Calculated properties

We ran LDA on Sc2PBr2Cl (space group Pmmm) and found that its volume of the unit cell is 137.5 Å³ and its number of formula units Z is 1.

We ran GFN1-xTB (tight binding) on ZrS2 (space group Fm-3m) and found that its conventional cell volume is 245.0 Å³, its number of atoms in the cell is 12 and its volume per atom is 20.42 Å³.

We ran LDA on WInTl2O3F3 (space group R3, rhombohedral) and found that its unit cell volume (hexagonal axes) is 524.3 Å³ and its number of atoms in the cell is 30.

We ran PET-OMAD-S (machine-learned potential) on AlGa3O6 (space group R3) and found that its volume of the conventional unit cell (hexagonal axes) is 282.7 Å³, its number of formula units Z is 3 and its volume per atom is 9.424 Å³.

We ran HISS on TlAl3Au4Ti4 (space group P-43m, cubic) and found that its unit cell volume is 227.6 Å³ and its number of formula units Z is 1.

When AuAg2Pd6Lu3 (space group C2/m, monoclinic) is calculated with PET-OMat-S (machine-learned potential), the volume of the unit cell (24 atoms) is 420.5 Å³.

When Y3CBiN (space group P-3m1) is calculated with r²SCAN, the unit cell volume is 240.0 Å³ and the number of formula units Z is 2.

We ran HSE on Co2YSi2 (space group I4/mmm, tetragonal) and found that its unit-cell volume is 142.7 Å³, its number of atoms in the cell is 10 and its volume per atom is 14.27 Å³.

We ran r²SCAN on AgCo4Sn (space group F-43m) (remark: doubtful) and found that its unit cell volume (24 atoms) is 329.7 Å³.

When LaNaTe2 (space group R-3m, rhombohedral) is calculated with PET-OMat-S (machine-learned potential), the unit cell volume (hexagonal axes, Z = 3) is 421.9 Å³.

When indium(II) sulfide (space group R3m, rhombohedral) is calculated with PET-OMAD-S+D3(BJ) (machine-learned potential), the unit cell volume (hexagonal axes) is 294.3 Å³ and the number of atoms in the cell is 12.

When AgZr4InC2 (space group P-6m2) is calculated with PET-MAD-S 1.6 (machine-learned potential), the cell volume (Z = 1) is 143.2 Å³ and the volume per atom is 17.90 Å³.

When silicon dioxide (space group I4_1/amd, tetragonal) is calculated with PET-OMat-S (machine-learned potential), the volume of the unit cell (Z = 4) is 105.8 Å³.

When Na5CsSb2 (space group Immm, orthorhombic) is calculated with r2SCAN+rVV10, the cell volume V is 608.8 Å³ and the number of formula units Z is 2.

We ran MACE-MPA-0+D3(BJ) (machine-learned potential) on Bi3SbTe6 (space group Cm, monoclinic) and found that its conventional cell volume is 680.0 Å³ and its number of atoms in the cell is 20.

When ZrMg6Y (space group P-6m2, hexagonal) is calculated with r²SCAN, the volume of the unit cell (Z = 1) is 186.3 Å³.